{"formula": "orthorhombic C3H10Cd2N2Se2", "sg": "#36", "xc": "r²SCAN with spin–orbit coupling", "VB spin splitting [meV]": 19, "spin-splitting coefficient αVB [eV Å]": 0.30, "conduction-band spin splitting [meV]": 0.00}
{"formula": "orthorhombic Ta6Ru5Pd", "sg": "#71", "xc": "DFT-r2SCAN", "Ta 5d PDOS per atom integrated over occupied states": 3.8, "mean energy of the filled tantalum 5d states measured from the Fermi level [eV]": -3.10, "Ru 4d PDOS per atom integrated over occupied states": 7.3, "mean energy of the filled ruthenium 4d states measured from the Fermi level [eV]": -3.20, "Pd 4d PDOS per atom integrated over occupied states": 9.1, "mean energy of the filled palladium 4d states measured from the Fermi level [eV]": -4.19}